DFT results

formula; space group; functional; result
CuPS; Pnma; r²SCAN+rVV10; volume of the conventional unit cell (Z = 4) 205.2 Å³
Pb2Sn3S2Se3; Imm2; GGA-PBEsol; "cell volume 521.5 Å³; number of atoms in the cell 20; volume per atom 26.07 Å³"
V3SiO; Cmcm; HISS; "cell volume V 220.1 Å³; number of atoms in the cell 20"
FeCoTe2; P-3m1; r²SCAN+rVV10; "unit cell volume 79.16 Å³; number of atoms in the cell 4"
Cd6PbSnSe6Te2; Pm; GGA-PBEsol; unit cell volume (Z = 1) 394.2 Å³
Pt2Ni; I4/mmm; PET-OMat-S (machine-learned potential); unit cell volume (6 atoms) 84.41 Å³
In3AlN3As; Pm; rev-vdW-DF2; "unit cell volume 135.2 Å³; number of atoms in the cell 8; volume per atom 16.90 Å³"
SnGe11Si2; R3m; r²SCAN; cell volume V (hexagonal axes, Z = 3) 975.1 Å³